Experiment gives CoSi (P213) a density of 6.506 g/cm³ (FeSi type). B20 cobalt monosilicide was studied in DFT (r2SCAN), where its mass per unit volume equals 6.86 g/cc, its decomposition energy (negative if stable) equals -104 meV per atom, its cohesive energy equals 5.18 eV per atom and its Fermi-level density of states equals 0.14 per eV per atom.
Tl3AsS3 (space group R3m) was studied in r²SCAN+rVV10 and r²SCAN, where its α_e equals 1.15, its polaronic binding energy of a conduction electron equals 22 meV, its effective mass of the electron polaron equals 0.47 m_e, its Frohlich coupling strength for holes equals 1.41, its hole polaron binding energy equals 28 meV and its polaron mass for holes equals 0.79 m_e.
Within DFT (r2SCAN), Sc6FeSb2 (space group No. 189) is found to have a DOS at E_F of 0.65 per eV per atom.
Within DFT (r2SCAN), ZrWSi (space group No. 62) is found to have a resistivity ρ at 300 K of 30.9 μΩ cm.
C16H22O10Pb2 (space group No. 2) was studied in r²SCAN+rVV10, where its calculated energy gap equals 3.69 eV.
Within DFT (r2SCAN), neutral interstitial H in YW4O12 (space group No. 139) (34-atom supercell) is found to have a largest host-atom relaxation distance of 0.028 Å.
K on Ba's site in BaMg(CO3)2 (space group R-3) was studied in r²SCAN with HSE06 band edges (remark: further charges may be stable), where its zero-phonon energy for electron capture at a centre of charge 0 equals 4.83 eV, its reorganization energy for electron capture by the q = 0 defect equals 1.19 eV, its mean energy of the phonons coupled to electron capture by a center of charge 0 equals 81 meV, its classical barrier for electron capture by multiphonon emission at a center of charge 0 equals 2.80 eV, its peak emission energy E_em for electron capture at charge 0 (if radiative) equals 3.65 eV and its PL FWHM (300 K, electron capture, initial charge 0) equals 0.76 eV.
CuAuCdGeTe4 (space group I-4) was studied in hybrid DFT (HSE06), where its calculated energy gap equals 0.35 eV.
Within HSE06+D3, potassium zirconate (space group No. 36) is found to have a formation enthalpy of -2.62 eV per atom.
K3NpZr2S6 (space group No. 12) was studied in DFT (r2SCAN), where its DOS at E_F equals 0.19 per eV per atom.
Within DD-RSH-CAM, Si on the Mg site in olivine-type Mg2SiSe4 (on the 4a site, fractional coordinates 0, 0, 0) is found to have a trap level E_t − E_v (2+/+) of 1.30 eV, a trap depth E_c − E_t (2+/+) of 2.27 eV, a trap level E_t − E_v (+/0) of 1.51 eV and a trap depth E_c − E_t (+/0) of 2.06 eV.
Within r²SCAN with HSE06 band edges, a vacant Sc site in La2ScAlO6 (space group No. 14) (remark: further charges may be stable) is found to have a trap level E_t − E_v (+/3-) of 1.18 eV and a trap depth E_c − E_t (+/3-) of 4.73 eV.